HSE06 predicts that Ti3W5 (Cmmm) has a cell volume V of 252.3 Å³ and a number of atoms in the cell of 16.

r2SCAN predicts that TaZr3Ca4N8 (R-3m, No. 166) has a conventional cell volume (hexagonal axes) of 619.7 Å³, a number of formula units Z of 3 and a volume per atom of 12.91 Å³.

SevenNet-l3i5 (machine-learned potential) predicts that γ′-Ni3Ga has a unit cell volume of 45.73 Å³, a number of formula units Z of 1 and a volume per atom of 11.43 Å³.

r2SCAN gives Rh2ThSi2 (I4/mmm, No. 139) a volume of the unit cell (10 atoms) of 170.5 Å³.

PET-OMat-S (machine-learned potential) predicts that Cd4CuAs3 (P-6m2, No. 187) has a unit-cell volume of 184.3 Å³, a number of formula units Z of 1 and a volume per atom of 23.04 Å³.

r2SCAN+D3(BJ) predicts that Bi3SbSe2Te4 (R3m, No. 160) has a conventional cell volume (hexagonal axes) of 967.0 Å³ and a number of formula units Z of 3.

PBEsol predicts that CdZn3S4 (P-43m) has a unit-cell volume of 163.9 Å³, a number of atoms in the cell of 8 and a volume per atom of 20.49 Å³.

PBE predicts that low-cristobalite GaPO4 has a unit-cell volume of 361.0 Å³ and a number of formula units Z of 4.

r2SCAN predicts that Al4Sc3Si2 (P-62m, No. 189) has a cell volume of 157.7 Å³, a number of formula units Z of 1 and a volume per atom of 17.52 Å³.

PBE+D3(BJ) gives TiSSe (P3m1, No. 156) a cell volume of 57.96 Å³, a number of atoms in the cell of 3 and a volume per atom of 19.32 Å³.

r2SCAN gives A15 Mo3Pt (Pm-3n) a unit-cell volume of 123.8 Å³ and a number of formula units Z of 2.

r2SCAN gives BaRaH3 (P21/m, No. 11) a conventional cell volume of 246.3 Å³, a number of formula units Z of 2 and a volume per atom of 24.63 Å³.

r2SCAN gives Zn5Ru (Immm, No. 71) a unit cell volume (Z = 2) of 162.8 Å³ and a volume per atom of 13.57 Å³.

PBEsol gives Al4PAsSb2 (P3m1, No. 156) a conventional cell volume of 202.6 Å³, a number of atoms in the cell of 8 and a volume per atom of 25.32 Å³.

PBE gives Heusler AlFe2V a volume of the unit cell of 185.4 Å³, a number of formula units Z of 4 and a volume per atom of 11.59 Å³.

r2SCAN gives HgLu2S4 (P-1, No. 2) a unit cell volume of 179.5 Å³, a number of formula units Z of 1 and a volume per atom of 25.65 Å³.

r2SCAN+rVV10 gives In2S3 (Fddd, No. 70) a unit-cell volume (Z = 16) of 1812 Å³.

r2SCAN gives InScTe2 (R-3m, No. 166) a volume of the conventional unit cell (hexagonal axes, 12 atoms) of 370.0 Å³.

PBE gives AcBiTe (I4/mmm, No. 139) a unit cell volume of 429.4 Å³ and a number of atoms in the cell of 12.

PBEsol gives hcp La (P63/mmc, No. 194) a volume of the conventional unit cell (2 atoms) of 68.82 Å³ and a volume per atom of 34.41 Å³.

r2SCAN gives IrScAs (P-62m, No. 189) a cell volume V of 147.7 Å³ and a number of formula units Z of 3.

CHGNet 0.3.0 (machine-learned potential) gives Ti2Y2O3S3 (P-4m2, No. 115) a volume of the unit cell of 178.6 Å³ and a number of formula units Z of 1.

r2SCAN gives NbPtAl (P-62m) a cell volume V (9 atoms) of 145.3 Å³ and a volume per atom of 16.14 Å³.

HSE06 predicts that Bi2RaO6 (P-31m, No. 162) has a cell volume of 161.7 Å³, a number of atoms in the cell of 9 and a volume per atom of 17.97 Å³.